Calculated properties

We ran r²SCAN+rVV10 on MnSb₄Se₇ in C2/m, No. 12 and found that its computed least direct gap slope with log volume is 1.04 eV, its log moment slope with log volume is 0.05 and its hydrostatic bulk modulus is 30.6 GPa. When KNdSiS4 in P21 is calculated with r²SCAN+rVV10 (remark: 4f levels left out), the computed least direct gap slope with log volume is 2.39 eV and the hydrostatic bulk modulus is 26.7 GPa. When MgCrB₄ in Pbam, No. 55 is calculated with r²SCAN, the computed least direct gap slope with log volume is 1.41 eV, the log moment slope with log volume is 1.94 and the hydrostatic bulk modulus is 175 GPa. We ran r²SCAN on BiTi4S8 in C2 and found that its computed least direct gap slope with log volume is 1.31 eV, its log moment slope with log volume is 0.43 and its hydrostatic bulk modulus is 50.9 GPa.